PET-MAD-S 1.6 (machine-learned potential) predicts that monoclinic Sn$_2$Ge$_3$Si$_7$ in Cm has a conventional cell volume (Z = 2) of 549.6 Å³. PET-MAD-S 1.6 (machine-learned potential) predicts that trigonal Zr$_6$CN$_5$ in P$\bar{3}$m1 has a conventional cell volume (Z = 1) of 147.9 Å³ and a volume per atom of 12.32 Å³.